DFT results

Crystal & Space group & System & Theory & Remark & Average electron effective mass [m₀] \\
\hline
ordered KIn$_{0.5}$Ga$_{0.5}$S$_{2}$ & C2 & SL with (m, n) = (1, 1) & PBEsol & - & 0.37 \\
Li$_{4}$CrOsO$_{6}$ & C2 & - & r²SCAN+U & - & 7.60 \\
KRbCd2Ir2Cl12 & C2 & +1% uniaxial strain along [100] & PBEsol & doubtful & 4.58 \\
ScCuOS & P4/nmm & - & PBEsol & - & 0.41 \\
C$_{4}$H$_{9}$NO$_{4}$Se & Pc & ε$_{biax}$ = -0.8% in the (001) plane & rVV10 & doubtful & 1.93 \\
ordered Al$_{0.5}$In$_{0.5}$P$_{0.25}$As$_{0.25}$Sb$_{0.5}$ & Fmm2 & - & LDA & doubtful: the gap is so narrow that the bands may be inverted & 0.13 \\
Sr3Bi2Se6 & R-3m & -2.4% uniaxial strain along [1-100] & rev-vdW-DF2 & - & 0.22 \\
Ba$_{4}$CrSn$_{3}$O$_{12}$ & Im$\bar{3}$m & - & r²SCAN+U & - & 10.00 \\
Na2ScBiSe2S2 & P2/m & +1.5% biaxial strain in the (001) plane & LAK & doubtful & 0.89 \\
ordered MgTe$_{0.5}$Se$_{0.5}$ & P3m1 & - & r²SCAN+rVV10 & - & 0.23 \\
C$_{2}$H$_{4}$N$_{2}$S$_{2}$ & P2$_{1}$/c & - & r²SCAN+D3(BJ) & - & 1.27 \\
KSrBi & P4/nmm & - & TASK & - & 0.27 \\
Ra$_{2}$PrNbO$_{6}$ & C2/m & - & r2SCAN & - & 0.67 \\
Ca$_{2}$InVO$_{6}$ & P2$_{1}$/c & - & r2SCAN & - & 3.20 \\
C$_{4}$H$_{4}$N$_{8}$ & P2$_{1}$/c & 1.5 GPa & BEEF-vdW & - & 1.75 \\
Hg1 Sc2 Se1 Te3 & No. 1 & - & r2SCAN & - & 0.42 \\